Task: estimate the HSE06 hybrid DFT result for tetragonal Zn₂MgBeTe₄ (space group P-42m).
Answer: longitudinal speed of sound in a polycrystal 4.018 km/s, transverse speed of sound in a polycrystal 2.167 km/s and elastic Debye temperature 236.3 K